Calculated properties

ZrSeS on PtSeTe
functional: r2SCAN+rVV10 with HSE06 band edges
remark: unreliable, as it has next to no gap; this method failed a lab check: barrier for holes
VBM of the bottom layer relative to the top layer: 1.210 eV